Simulation summary

Formula, Space group, Case, Method, Remark, Result
Mg15Hf48GeN16, #42, -, r2SCAN, -, formation energy -0.76 eV per atom
wurtzite cadmium selenide, -, hole carriers, r2SCAN with spin–orbit coupling, "The undoped crystal's own electrons and holes change the coefficient by 10 μV/K or more up to 10¹⁸ per cm³ at 900 K, and the second set's often at heavier doping and lower temperature too. Those values hang on the gap, and on giving electrons and holes the same relaxation time. r2SCAN usually makes a gap too narrow. HSE06 gives these bands a gap of 1.45 eV", "highest power factor over relaxation time (with a coefficient of at least 100 microvolt per K, 600 K) 18 ×10¹⁰ W/(m K² s)"